Computed values

[r²SCAN] ErIr3B2 (P6/mmm, hexagonal) (remark: metallic, and in good metals electrons carry most of the heat): electronic thermal conductivity κ_e at room temperature estimated using the Wiedemann-Franz law = 14 W/m·K, B/G ratio = 1.97, v_l = 5.31 km/s, sound velocity v_T (shear mode) = 2.92 km/s, mean sound velocity v_m = 3.25 km/s, Debye temperature T_D = 409 K, minimum lattice thermal conductivity = 1.1 W/m·K